## GaSe/PtSe₂ vdW heterojunction
r2SCAN+rVV10 results
binding energy: 13.18 meV/Å²
spacing: 3.532 Å
interface dipole: -0.11 eV

## GeI₂/GeS vdW heterojunction
r2SCAN+rVV10 results
binding energy: 13.8 meV/Å²
spacing: 3.50 Å
interface dipole: -0.109 eV

## MgAl₂Se₄/MoTeS vdW heterojunction
r2SCAN+rVV10 results
binding energy: 14.54 meV/Å²
spacing: 3.481 Å
interface dipole: -0.152 eV

## Mg(OH)₂/ZrSSe vdW heterojunction
r2SCAN+rVV10 results
remark: unreliable, as it has next to no gap
binding energy: 13.5 meV/Å²
spacing: 2.43 Å

## Mo₀.₅W₀.₅Se₂/CdI₂ vdW heterojunction
r2SCAN+rVV10 results
binding energy: 12.67 meV/Å²
spacing: 3.703 Å
interface dipole: 0.061 eV

## WS2 on PtTe2
r2SCAN+rVV10 results
binding energy: 15.9 meV/Å²
spacing: 3.59 Å
interface dipole: 0.0310 eV

## MoTeSe/Mo₀.₇₅W₀.₂₅Te₂ vdW heterojunction
r2SCAN+rVV10 results
binding energy: 17.5 meV/Å²
spacing: 3.68 Å
interface dipole: 0.112 eV